| crystal | symmetry | system | method | result |
|---|---|---|---|---|
| La10Bi8O27 | P1 | - | r²SCAN | elastic constant C44 20.8 GPa; elastic constant C55 36.4 GPa; elastic constant C66 36.9 GPa; elastic constant C14 1.2 GPa; elastic constant C15 0.4 GPa; elastic constant C16 0.2 GPa |
| Sn₂TiS₃Te₃ | P3m1, No. 156 | with the lattice vectors of Sn₂ZrS₃Te₃ | r2SCAN+rVV10 | theoretical E_gap 0.00 eV |
| PdIrNi₂Ge₂ | P6̄m2, No. 187 | - | r²SCAN | enthalpy of formation -0.15 eV per atom |
| LaSe2 | P4/nmm | (111) surface, ending in La over Se | r2SCAN+rVV10 | surface energy 0.62 J m⁻² |